Crystal & Space group & Case & Functional & Average Mössbauer isomer shift (IS) referenced to EuF3 [mm/s] \\
\hline
Eu5Pt4 & Pnma, orthorhombic & Mössbauer hyperfine parameters of 151Eu & r²SCAN & -4.8 \\